First-principles data

Compound; Space group; Functional; Result
NiPtZn3Sn2; P63/mmc; r2SCAN; "E_above_hull 7 meV/atom; cohesive energy per atom 3.36 eV per atom; Fermi-level density of states 0.26 per eV per atom; γ_bare 4.34 mJ/(mol K²); density ρ 9.57 g/cc; spin-orbit-corrected formation energy per atom -0.317 eV per atom"
Zr2Pd4In3; P-3m1; r2SCAN; "E_above_hull 85 meV/atom; cohesive energy per atom 4.50 eV per atom; Fermi-level density of states 0.47 per eV per atom; γ_bare 9.90 mJ/(mol K²); density ρ 9.54 g/cc"